DFT results

GaAl4P5 (Imm2)
functional: GW (G0W0 from r2SCAN)
computed bandgap energy: 2.58 eV

NaNiNpS3 (Cmcm), 237Np Mössbauer spectrum
functional: r2SCAN meta-GGA
Np Mössbauer isomer shift with respect to NpAl2: 5 mm/s